Calculated properties

Q: What does SevenNet-l3i5+D3(BJ) (machine-learned potential) give for AlGaP2 in R3m?
A: The unit cell volume (hexagonal axes) is 241.6 Å³ and the number of formula units Z is 3.

Task: estimate the PET-OMat-S (machine-learned potential) result for Al3MoTi4 in I4/mmm.
Answer: unit-cell volume 257.3 Å³ and number of atoms in the cell 16